DFT results

Fe3Ta2Se8 [Pbam] by r2SCAN -> magnetisation μ0M 0.25 T, spin polarisation at the Fermi level -20 %
NbFeRh6 [P4/mmm] by r2SCAN -> magnetisation μ0M 0.42 T, spin polarisation at the Fermi level 3 %